DFT results

crystal & space group & method & remark & result \\
\hline
monoclinic PdAuAg2Bi6 & P2 & r2SCAN meta-GGA & doubtful & extinction coefficient at 589 nm 4.299 \\
tetragonal Mo3Al2 & P4/mbm & r2SCAN meta-GGA & doubtful: two programs disagree under PBEsol & extinction coefficient at 589 nm 2.243; extinction coefficient at 193 nm 1.872 \\